Simulation summary

Within SevenNet-l3i5 (machine-learned potential), Ni₂Fe₇ (P3̄m1, No. 164) is found to have a unit cell volume (Z = 1) of 103.8 Å³.

Within BEEF-vdW, BiMnO3 (C2/c) is found to have a unit cell volume of 509.2 Å³, a number of formula units Z of 8 and a volume per atom of 12.73 Å³.

CaCdHg6S8 (P-42m) was studied in MACE-MPA-0 (machine-learned potential), where its unit cell volume equals 441.1 Å³, its number of atoms in the cell equals 16 and its volume per atom equals 27.57 Å³.

B2 ScIr (Pm-3m) was studied in DFT (PBEsol), where its unit cell volume (2 atoms) equals 32.50 Å³ and its volume per atom equals 16.25 Å³.

Within SevenNet-l3i5 (machine-learned potential), CdCu₂La₂ (Cmmm, No. 65) is found to have a unit cell volume (Z = 2) of 244.9 Å³ and a volume per atom of 24.49 Å³.

Within r2SCAN meta-GGA, Al₂CuPt₄Y (R3̄m, No. 166) is found to have a unit cell volume (hexagonal axes, Z = 3) of 396.7 Å³.

Pt₃NiSi₄ (Pm, No. 6) was studied in r2SCAN meta-GGA, where its unit cell volume equals 114.6 Å³, its number of atoms in the cell equals 8 and its volume per atom equals 14.33 Å³.

Sn₃Hf₂Se₁₀ (P3̄m1, No. 164) was studied in r²SCAN+D3(BJ), where its unit cell volume (15 atoms) equals 387.8 Å³.